When MgO9V3 [C2/c] is calculated with r2SCAN+U, the unit cell volume is 827.8 Å³ and the number of formula units Z is 4.
When Co3Mn [Pm-3m] is calculated with r2SCAN+rVV10, the unit cell volume is 46.38 Å³ and the number of formula units Z is 1.
When Al4Mn [I4/m] is calculated with HSE12s (remark: doubtful), the unit cell volume (10 atoms) is 164.7 Å³ and the volume per atom is 16.47 Å³.
We ran PET-OMAD-S (machine-learned potential) on LaPt2Ge [Pnma] and found that its unit cell volume is 310.8 Å³, its number of formula units Z is 4 and its volume per atom is 19.43 Å³.
We ran revTPSS on Ba3N2OZn [P4/mmm] and found that its unit cell volume is 153.5 Å³ and its number of formula units Z is 1.
When NbO6Sr2Ti [P4/mmm] is calculated with WC, the unit cell volume is 124.9 Å³ and the number of formula units Z is 1.
We ran r2SCAN on CoSiZr [Imm2] and found that its unit cell volume (Z = 4) is 179.9 Å³.
When Ag2Cu2I2Te3 [P-3m1] is calculated with r2SCAN+rVV10, the unit cell volume is 238.9 Å³, the number of formula units Z is 1 and the volume per atom is 26.54 Å³.